Calculated properties

PET-OMat-S (machine-learned potential) gives MoTe2F (R-3m) a unit cell volume (hexagonal axes, Z = 3) of 274.5 Å³.
GGA-PBEsol predicts that NaLaSi2O6 (P4/mmm) has a unit cell volume (Z = 1) of 95.21 Å³.
r²SCAN predicts that hcp Zn (P63/mmc) has a unit cell volume (2 atoms) of 28.71 Å³ and a volume per atom of 14.36 Å³.
r2SCAN+D3(BJ) predicts that Sn2STeSe2 (Cm) has a unit cell volume of 413.1 Å³, a number of atoms in the cell of 12 and a volume per atom of 34.42 Å³.
r²SCAN gives Sr2AgAs (R-3m) a unit cell volume (hexagonal axes) of 410.7 Å³ and a number of formula units Z of 3.
PET-OMat-S (machine-learned potential) gives Hf2Ti4AuSb (Pm) a unit cell volume of 148.5 Å³ and a number of formula units Z of 1.
PET-OMAD-S (machine-learned potential) predicts that GaAlSbP (Cm) has a unit cell volume of 580.2 Å³ and a number of atoms in the cell of 24.
PET-OMat-S+D3(BJ) (machine-learned potential) predicts that Ti3Fe5RuGe3 (Imm2) has a unit cell volume of 289.1 Å³ and a number of atoms in the cell of 24.
r2SCAN+U gives Sr2FeTiO6 (Fm-3m) a unit cell volume of 469.2 Å³ and a number of formula units Z of 4.
SCAN+rVV10 predicts that ScSbS2F2 (Pmn21) has a unit cell volume of 239.7 Å³ and a number of formula units Z of 2.
r2SCAN+rVV10 predicts that CrSb2Se4 (C2/m) has a unit cell volume of 713.7 Å³ and a number of formula units Z of 4.
HISS gives Mg4Pt2PdCu (R-3m) a unit cell volume (hexagonal axes) of 374.6 Å³, a number of atoms in the cell of 24 and a volume per atom of 15.61 Å³.
r²SCAN gives D019 Fe3Ga a unit cell volume (Z = 2) of 97.60 Å³.
LDA predicts that CaMg2NAs (P4/mmm) has a unit cell volume (5 atoms) of 81.56 Å³.
GFN1-xTB (tight binding) gives Zr2NiS4 (Cm) (remark: doubtful: it relaxed to a cell whose proportions differ from the given one's by over 8%) a unit cell volume (Z = 2) of 287.1 Å³ and a volume per atom of 20.51 Å³.
r²SCAN predicts that Tm3PbB (Pm-3m) has a unit cell volume of 124.1 Å³ and a number of atoms in the cell of 5.
r²SCAN predicts that KLaP2S6 (Pc) has a unit cell volume (20 atoms) of 487.4 Å³ and a volume per atom of 24.37 Å³.
PET-MAD-S 1.6 (machine-learned potential) predicts that CdHgTe2 (P3m1) has a unit cell volume of 141.6 Å³, a number of formula units Z of 1 and a volume per atom of 35.41 Å³.
r²SCAN gives cubic V3Si a unit cell volume (Z = 2) of 102.7 Å³ and a volume per atom of 12.83 Å³.
r²SCAN gives BaPa2N4 (Fd-3m) a unit cell volume of 1054 Å³ and a number of formula units Z of 8.
GGA-PBEsol predicts that Cu3TlS6 (Cmmm) has a unit cell volume (20 atoms) of 363.4 Å³.
rev-vdW-DF2 gives ZrPd6Bi (P4/mmm) a unit cell volume of 136.3 Å³ and a number of atoms in the cell of 8.
PBE+D3(BJ) predicts that AsP2 (P21/m) has a unit cell volume (Z = 2) of 104.6 Å³ and a volume per atom of 17.43 Å³.
GGA-PBEsol gives TiMoN2 (P-3m1) a unit cell volume of 38.42 Å³ and a number of atoms in the cell of 4.
WC gives YAlAs2 (P4/mmm) a unit cell volume (Z = 1) of 87.34 Å³ and a volume per atom of 21.84 Å³.
HSE predicts that Pd8Te (I4/mmm) has a unit cell volume of 278.6 Å³ and a number of formula units Z of 2.
GGA-PBEsol predicts that CSi2 (P3m1) has a unit cell volume of 75.75 Å³ and a number of atoms in the cell of 6.
r2SCAN+rVV10 predicts that Y13Cd2 (P-1) has a unit cell volume (Z = 1) of 465.3 Å³.
WC gives MnFe2PdNi8 (Pmmm) a unit cell volume (12 atoms) of 133.4 Å³.
PET-OMat-S (machine-learned potential) predicts that PdHgF6 (R-3) has a unit cell volume (hexagonal axes) of 360.6 Å³ and a number of formula units Z of 3.
r²SCAN predicts that Cs4BaSr3Sb3AsO12 (P3) has a unit cell volume (Z = 1) of 535.2 Å³.
r2SCAN+rVV10 predicts that BaSb2F8 (C2/m) has a unit cell volume of 339.0 Å³ and a number of atoms in the cell of 22.